First-principles data

Crystal & Symmetry & System & Functional & Remark & Result \\
\hline
AuPtMg & Cmcm & - & r²SCAN & - & V_zz(Mg) 0.22 ×10²¹ V/m²; EFG asymmetry parameter η at the Mg site 0.71; Mg NQCC (absolute value) 1.07 MHz; max. NQR freq. (Mg) 0.296 MHz \\
hexagonal BN & P6_3/mmc & Au interstitial migration, +1 charge state & HSE06 & - & migration energy barrier E_m parallel to the (0 0 1) plane 0.23 eV \\
Al2BiLaO6 & R3 & neutral vacant O site (site 2 of 2), 40-atom supercell, referenced to the pure elements & r²SCAN & - & ΔE_f 5.33 eV \\
Cu3Fe4P6O24 & P-1 & - & r2SCAN+U & - & hole mass m_h at 9 degrees from [1−11] 18 m₀; hole mass m_h at 8 degrees from [111] 35 m₀ \\
GaV2 & I4/mmm & same cell size and shape as V2Al & HSE06 & - & density of states N(E) averaged over approximately E_F ± 0.2 eV 0.454 states/eV per atom; ⟨v_F⟩ 4.964 10⁵ m/s \\
Mg5AuIn & P4/mmm & - & r²SCAN & - & V_zz(In) -5.29 ×10²¹ V/m²; EFG asymmetry parameter η at the In site 0.00; In NQCC (absolute value) 98.8 MHz; max. NQR freq. (In) 16.5 MHz \\
K2NaCrCl6 & Fm-3m & - & r2SCAN+U+rVV10 shifted to the HSE06 gap & - & absorption threshold for vertical transitions at α = 10 μm⁻¹ 4.59 eV; α at 589 nm (direct transitions only) 0.00 per μm; ideal solar cell efficiency η (thickness L = 0.5 μm, direct absorption) 0.0 % \\
wurtzite GaN & P63mc & C on Ga's site next to interstitial H & HSE06 & - & E_bind (> 0 is attractive) for C_Ga[1+] + H_i[1+] → (C_Ga–H_i)[2+] 1.69 eV; E_bind (> 0 is attractive) for C_Ga[1+] + H_i[1−] → (C_Ga–H_i)[0] 2.93 eV \\
NiIr5 & P4/mmm & -2% (110) biaxial strain & HSE12 & - & density of states N(E) averaged over approximately E_F ± 0.2 eV 0.573 states/eV per atom; strain energy 24.09 meV per atom; direction-averaged in-plane stress σ_ip (positive for tension) -14.99 GPa \\
BeLiKF4 & P6_3 & - & r²SCAN & - & one-dimensional rms displacement of K atoms at 0 K 0.065 Å; one-dimensional rms displacement of Li atoms at 0 K 0.081 Å; one-dimensional rms displacement of Be atoms at 0 K 0.064 Å; one-dimensional rms displacement of F atoms at 0 K 0.076 Å \\
CuBi3O6 & P2/m & - & r²SCAN & - & heat of formation -1.09 eV per atom \\
In3Ir2HfY2 & Amm2 & - & r²SCAN & - & electron occupation of the 5s subshell per indium atom 1.1; centre of gravity of the occupied In 5s states with respect to the Fermi energy -5.87 eV; electron occupation of the 5p subshell per indium atom 2.2; centre of gravity of the occupied In 5p states with respect to the Fermi energy -2.72 eV \\
Ti & P6/mmm & [11-20]–[1-100] shear strain: +3.6% & PET-OMat-S (machine-learned potential) & - & strain energy 3.801 meV per atom; shear stress σ_s 1.979 GPa \\
SrFrSb & P4/nmm & - & r2SCAN+rVV10 & - & electron band mass 0.21 m₀ \\
Sr3SeO6 & R-3 & - & r2SCAN+SOC & - & electronic band gap at the r2SCAN+SOC level 3.57 eV \\
BaMo2O2(P2O7)2 & P21/c & - & r2SCAN+U & - & computed smallest valence-to-conduction band separation at the same k-point 2.92 eV \\
ordered Si1.5Ge0.5C & C222 & - & PBEsol & - & V/N 13.3 Å³/atom \\
ZrLaGe & P4/nmm & - & r²SCAN & - & d ln μ/d ln V of the magnetic moment μ 1.43; bulk modulus 64.7 GPa \\
ZnCu2GeTe3S & Cm & - & HSE06+SOC & - & intrinsic Seebeck coefficient at 300 K with DOS scattering -366 μV K⁻¹; intrinsic Seebeck coefficient at 600 K with DOS scattering -259 μV K⁻¹; intrinsic Seebeck coefficient at 900 K with DOS scattering -198 μV K⁻¹ \\
La2(SeO4)3 & R-3c & - & r²SCAN & - & hull distance 31 meV per atom; energy of cohesion 4.62 eV per atom; density 3.13 g cm⁻³ \\
GaRe2C & P6_3/mmc & - & PET-OMAD-S (machine-learned potential) & - & minimum optical phonon frequency ω_min at the Γ point (imaginary modes negative) 20.41 cm⁻¹ \\
AlY4Ge4 & C2/m & - & r²SCAN & metallic, and in good metals electrons carry most of the heat & ratio of bulk modulus to shear modulus 1.59; longitudinal wave speed c_L 5.20 km/s; shear wave velocity 3.04 km/s; average acoustic velocity 3.38 km/s; Debye temperature T_D 359 K; minimum lattice thermal conductivity κ_min 0.80 W/mK \\
CoSrS2O8 & C2/m & - & HISS & - & minimum optical phonon frequency ω_min at the Γ point (imaginary modes negative) -158.2 cm⁻¹ \\
In3BiTe2 & I4/mmm & - & Boltzmann equation in r2SCAN+rVV10 & without scattering by electrons; metallic, and in good metals electrons carry most of the heat; the lattice part leaves out scattering by electrons, so may be too high & electronic thermal conductivity at 300 K from the Wiedemann–Franz law (r2SCAN) 30.00 W/mK; ratio of maximum to minimum directional lattice thermal conductivity at 300 K from the Boltzmann transport equation with the r2SCAN functional 2.55; r2SCAN BTE phonon thermal conductivity κ_ph in the direction of poorest heat conduction at 300 K 1.10 W/mK; BTE-calculated mean phonon thermal conductivity κ_ph at 300 K using the r²SCAN functional 2.24 W/mK \\
Ga2Si2O7 & C2/m & - & r²SCAN & - & electron band mass 0.40 m₀ \\
IrZr10Sb5 & I422 & - & r²SCAN & - & free-carrier plasma energy without interband screening 2.10 eV; unscreened plasma energy (minimum over polarisation directions) 1.35 eV; lowest plasmon excitation energy 17.37 eV; plasmonic quality factor −ε_1/ε_2 at 633 nm 0.19; solar-weighted absorptance of an optically thick sample 45 %; light transmittance τ_v of a 10 nm layer 34 % \\
K4P3 & Cmcm & - & HSE06+SOC & - & intrinsic Seebeck coefficient along the a axis at 300 K -3 μV K⁻¹; intrinsic Seebeck coefficient along the a axis at 600 K -7 μV K⁻¹; intrinsic Seebeck coefficient along the a axis at 900 K -10 μV K⁻¹ \\
BiInTi6 (210) & Pm-3 & - & r²SCAN & - & E_surf 1.59 J/m2 \\
Al2C3N6 & R-3c & H interstitial, at the allowed chemical potentials that minimize its formation energy & r2SCAN with HSE06 band edges & - & midgap formation energy 1.29 eV \\
4H-SiC & - & Si-site vanadium paired with C-site B & HSE06 & - & E_bind (> 0 is attractive) for Fermi energy at the valence band edge 0.30 eV; E_bind (> 0 is attractive) for Fermi energy at mid-gap 0.50 eV; E_bind (> 0 is attractive) for Fermi energy at the conduction band edge -0.91 eV; E_bind (> 0 is attractive) for neutral pair from neutral constituents 1.47 eV \\
Na2ZrCl6 & I4/m & - & G0W0+BSE & - & E_b^exc of the direct-exciton ground state 1.848 eV; photon energy of the first optically allowed exciton resonance 4.644 eV; refractive index at 589 nm including excitonic effects 1.787 \\
GaBiTeO6 & P312 & vacant Ga site & r2SCAN with HSE06 band edges & further charges may be stable & zero-phonon line (ZPL) for electron capture at q = 0 2.92 eV; relaxation energy E_rel (electron capture, initial charge 0) 1.37 eV; mean phonon energy E_ph for capture of an electron by the 0 charge state 86 meV; lower bound on the Huang–Rhys factor S for electron capture in charge state 0 16.0; classical energy barrier to non-radiative electron capture by the defect in charge state 0 0.44 eV; PL peak position for radiative electron capture by the 0 charge state 1.55 eV \\